First-principles data

According to BEEF-vdW against the same mixture, YB$_{6}$ [#221] (compare: mixture) has an energy in BEEF-vdW above the mixture of its competing phases of 42 meV per atom.